Sr6TeSe3S2 (C2/m) by r2SCAN+rVV10 shifted to the HSE06 gap → direct absorption onset at α = 1 μm⁻¹ 3.44 eV, theoretical blueshift of the absorption onset from the bandgap 0.66 eV, direct absorption onset at α = 10 μm⁻¹ 3.68 eV, direct optical absorption coefficient α at λ = 589 nm 0.00 per μm, ideal solar cell efficiency η (thickness L = 0.5 μm, direct absorption) 3.2 %
Na2UGeO6 (P42/m) by r2SCAN shifted to the HSE06 gap → direct absorption onset at α = 1 μm⁻¹ 4.49 eV, theoretical blueshift of the absorption onset from the bandgap 0.05 eV, direct absorption onset at α = 10 μm⁻¹ 5.37 eV, direct optical absorption coefficient α at λ = 589 nm 0.00 per μm, ideal solar cell efficiency η (thickness L = 0.5 μm, direct absorption) 0.0 %
Cs2SiS3 (C2/m) by r2SCAN+rVV10 shifted to the HSE06 gap → direct absorption onset at α = 1 μm⁻¹ 4.40 eV, theoretical blueshift of the absorption onset from the bandgap 0.34 eV, direct absorption onset at α = 10 μm⁻¹ 4.75 eV, direct optical absorption coefficient α at λ = 589 nm 0.00 per μm, ideal solar cell efficiency η (thickness L = 0.5 μm, direct absorption) 0.0 %
orthorhombic CaHfO3 (Pnma) by r2SCAN shifted to the HSE06 gap → direct absorption onset at α = 1 μm⁻¹ 6.28 eV, theoretical blueshift of the absorption onset from the bandgap 0.13 eV, direct absorption onset at α = 10 μm⁻¹ 6.56 eV, direct optical absorption coefficient α at λ = 589 nm 0.00 per μm, ideal solar cell efficiency η (thickness L = 0.5 μm, direct absorption) 0.0 %
(H3O)2HfF6 (P-3m1) by r2SCAN+rVV10 shifted to the HSE06 gap → direct absorption onset at α = 1 μm⁻¹ 9.78 eV, theoretical blueshift of the absorption onset from the bandgap 0.36 eV, direct absorption onset at α = 10 μm⁻¹ 10.23 eV, direct optical absorption coefficient α at λ = 589 nm 0.00 per μm, ideal solar cell efficiency η (thickness L = 0.5 μm, direct absorption) 0.0 %
iron indium titanium oxide FeIn3Ti2O10 (P21) by r2SCAN+U shifted to the HSE06 gap → direct absorption onset at α = 1 μm⁻¹ 3.85 eV, theoretical blueshift of the absorption onset from the bandgap 0.28 eV, direct absorption onset at α = 10 μm⁻¹ 4.30 eV, direct optical absorption coefficient α at λ = 589 nm 0.00 per μm, ideal solar cell efficiency η (thickness L = 0.5 μm, direct absorption) 0.2 %
C13H13NO3S (P21) by r2SCAN+rVV10 shifted to the HSE06 gap → direct absorption onset at α = 1 μm⁻¹ 4.62 eV, theoretical blueshift of the absorption onset from the bandgap 0.02 eV, direct absorption onset at α = 10 μm⁻¹ 4.74 eV, direct optical absorption coefficient α at λ = 589 nm 0.00 per μm, ideal solar cell efficiency η (thickness L = 0.5 μm, direct absorption) 0.0 %
Na2AcNpO6 (P21/c) by r2SCAN shifted to the HSE06 gap → direct absorption onset at α = 1 μm⁻¹ 3.22 eV, theoretical blueshift of the absorption onset from the bandgap 0.10 eV, direct absorption onset at α = 10 μm⁻¹ 4.18 eV, direct optical absorption coefficient α at λ = 589 nm 0.00 per μm, ideal solar cell efficiency η (thickness L = 0.5 μm, direct absorption) 1.6 %
SrNi(SO4)2 (R-3) by r2SCAN+U shifted to the HSE06 gap → direct absorption onset at α = 1 μm⁻¹ 6.04 eV, theoretical blueshift of the absorption onset from the bandgap 0.21 eV, direct absorption onset at α = 10 μm⁻¹ 6.11 eV, direct optical absorption coefficient α at λ = 589 nm 0.00 per μm, ideal solar cell efficiency η (thickness L = 0.5 μm, direct absorption) 0.0 %
KTlUCl6 (P-31c) by r2SCAN+U shifted to the HSE06 gap → direct absorption onset at α = 1 μm⁻¹ 3.25 eV, theoretical blueshift of the absorption onset from the bandgap 0.07 eV, direct absorption onset at α = 10 μm⁻¹ 4.53 eV, direct optical absorption coefficient α at λ = 589 nm 0.00 per μm, ideal solar cell efficiency η (thickness L = 0.5 μm, direct absorption) 0.7 %
rubidium yttrium cadmium chloride RbYCdCl6 (P-31c) by r2SCAN+rVV10 shifted to the HSE06 gap → direct absorption onset at α = 1 μm⁻¹ 5.79 eV, theoretical blueshift of the absorption onset from the bandgap 0.07 eV, direct absorption onset at α = 10 μm⁻¹ 6.19 eV, direct optical absorption coefficient α at λ = 589 nm 0.00 per μm, ideal solar cell efficiency η (thickness L = 0.5 μm, direct absorption) 0.0 %
potassium lanthanum bismuth sulfide K4La3BiS8 (R-3m) by r2SCAN+rVV10 shifted to the HSE06 gap → direct absorption onset at α = 1 μm⁻¹ 3.76 eV, theoretical blueshift of the absorption onset from the bandgap 0.41 eV, direct absorption onset at α = 10 μm⁻¹ 3.91 eV, direct optical absorption coefficient α at λ = 589 nm 0.00 per μm, ideal solar cell efficiency η (thickness L = 0.5 μm, direct absorption) 0.4 %
potassium cerium vanadium chloride KCeVCl6 (P-31c) by r2SCAN+U+rVV10 shifted to the HSE06 gap → direct absorption onset at α = 1 μm⁻¹ 4.39 eV, theoretical blueshift of the absorption onset from the bandgap 0.56 eV, direct absorption onset at α = 10 μm⁻¹ 4.42 eV, direct optical absorption coefficient α at λ = 589 nm 0.00 per μm, ideal solar cell efficiency η (thickness L = 0.5 μm, direct absorption) 0.0 %
LiBaSbS3 (Pbam) by r2SCAN+rVV10 shifted to the HSE06 gap → direct absorption onset at α = 1 μm⁻¹ 2.96 eV, theoretical blueshift of the absorption onset from the bandgap 0.24 eV, direct absorption onset at α = 10 μm⁻¹ 3.34 eV, direct optical absorption coefficient α at λ = 589 nm 0.00 per μm, ideal solar cell efficiency η (thickness L = 0.5 μm, direct absorption) 5.0 %
C6H13Cl2NO2PtS (P-1) by r2SCAN+rVV10 shifted to the HSE06 gap → direct absorption onset at α = 1 μm⁻¹ 4.83 eV, theoretical blueshift of the absorption onset from the bandgap 0.31 eV, direct absorption onset at α = 10 μm⁻¹ 5.45 eV, direct optical absorption coefficient α at λ = 589 nm 0.00 per μm, ideal solar cell efficiency η (thickness L = 0.5 μm, direct absorption) 0.0 %
olivine-type LiInSiO4 by r2SCAN shifted to the HSE06 gap → direct absorption onset at α = 1 μm⁻¹ 5.50 eV, theoretical blueshift of the absorption onset from the bandgap 0.42 eV, direct absorption onset at α = 10 μm⁻¹ 6.44 eV, direct optical absorption coefficient α at λ = 589 nm 0.00 per μm, ideal solar cell efficiency η (thickness L = 0.5 μm, direct absorption) 0.0 %
barium neodymium gallium oxide BaNdGaO4 (P212121) by r2SCAN shifted to the HSE06 gap (remark: 4f levels left out) → direct absorption onset at α = 1 μm⁻¹ 5.55 eV, theoretical blueshift of the absorption onset from the bandgap 0.07 eV, direct absorption onset at α = 10 μm⁻¹ 6.31 eV, direct optical absorption coefficient α at λ = 589 nm 0.00 per μm, ideal solar cell efficiency η (thickness L = 0.5 μm, direct absorption) 0.0 %
monoclinic LaTaO4 (P21/c) by r2SCAN shifted to the HSE06 gap → direct absorption onset at α = 1 μm⁻¹ 5.22 eV, theoretical blueshift of the absorption onset from the bandgap 0.16 eV, direct absorption onset at α = 10 μm⁻¹ 5.51 eV, direct optical absorption coefficient α at λ = 589 nm 0.00 per μm, ideal solar cell efficiency η (thickness L = 0.5 μm, direct absorption) 0.0 %
EuF3 (P-3m1) by r2SCAN shifted to the HSE06 gap → direct absorption onset at α = 1 μm⁻¹ 5.16 eV, theoretical blueshift of the absorption onset from the bandgap 0.22 eV, direct absorption onset at α = 10 μm⁻¹ 5.20 eV, direct optical absorption coefficient α at λ = 589 nm 0.00 per μm, ideal solar cell efficiency η (thickness L = 0.5 μm, direct absorption) 0.0 %
Sr4PbO6 (R-3c) by r2SCAN shifted to the HSE06 gap → direct absorption onset at α = 1 μm⁻¹ 3.79 eV, theoretical blueshift of the absorption onset from the bandgap 0.34 eV, direct absorption onset at α = 10 μm⁻¹ 4.28 eV, direct optical absorption coefficient α at λ = 589 nm 0.00 per μm, ideal solar cell efficiency η (thickness L = 0.5 μm, direct absorption) 0.4 %
sodium actinium technetium nitride Na2AcTcN4 (Pmn21) by r2SCAN shifted to the HSE06 gap → direct absorption onset at α = 1 μm⁻¹ 3.06 eV, theoretical blueshift of the absorption onset from the bandgap 0.04 eV, direct absorption onset at α = 10 μm⁻¹ 3.23 eV, direct optical absorption coefficient α at λ = 589 nm 0.00 per μm, ideal solar cell efficiency η (thickness L = 0.5 μm, direct absorption) 3.8 %
sodium sulfhydrate (P21/m) by r2SCAN shifted to the HSE06 gap → direct absorption onset at α = 1 μm⁻¹ 4.45 eV, theoretical blueshift of the absorption onset from the bandgap 0.04 eV, direct absorption onset at α = 10 μm⁻¹ 5.26 eV, direct optical absorption coefficient α at λ = 589 nm 0.00 per μm, ideal solar cell efficiency η (thickness L = 0.5 μm, direct absorption) 0.0 %
calcium vanadium oxide CaV4O9 (P4/n) by r2SCAN+U shifted to the HSE06 gap → direct absorption onset at α = 1 μm⁻¹ 4.11 eV, theoretical blueshift of the absorption onset from the bandgap 0.13 eV, direct absorption onset at α = 10 μm⁻¹ 5.59 eV, direct optical absorption coefficient α at λ = 589 nm 0.00 per μm, ideal solar cell efficiency η (thickness L = 0.5 μm, direct absorption) 0.0 %
In2P2O7 (P21/c) by r2SCAN shifted to the HSE06 gap → direct absorption onset at α = 1 μm⁻¹ 5.02 eV, theoretical blueshift of the absorption onset from the bandgap 0.18 eV, direct absorption onset at α = 10 μm⁻¹ 5.08 eV, direct optical absorption coefficient α at λ = 589 nm 0.00 per μm, ideal solar cell efficiency η (thickness L = 0.5 μm, direct absorption) 0.0 %